Computed values

Calculations on RbCu2VS4 in Ama2 (+4.5% shear strain between [100] and [010]) with HSE06 (remark: doubtful: a label or description may not fit the structure that was computed) yield a longest distance from Rb to its first shell of neighbours of 4.445 Å.